RaYCuSe3 (space group Cmcm) | r2SCAN+rVV10 shifted to the HSE06 gap | refractive index for 589 nm light polarised parallel to the a-axis 2.74 | refractive index n along [010] at λ = 589 nm 2.64 | refractive index along the c axis at 589 nm 2.74
CsF6NaTh (space group P-3) | r2SCAN shifted to the HSE06 gap | n(E ⊥ c) at 589 nm 1.51 | refractive index along the c axis at 589 nm 1.52
AuCKO3 (space group Ibca) | r2SCAN shifted to the HSE06 gap | refractive index for 589 nm light polarised parallel to the a-axis 2.06 | refractive index n along [010] at λ = 589 nm 2.16 | refractive index along the c axis at 589 nm 1.97
diphosphorus trisulfide (P2S3) (space group Pmn2_1) | r2SCAN+rVV10 shifted to the HSE06 gap | refractive index for 589 nm light polarised parallel to the a-axis 2.71 | refractive index n along [010] at λ = 589 nm 2.31 | refractive index along the c axis at 589 nm 2.55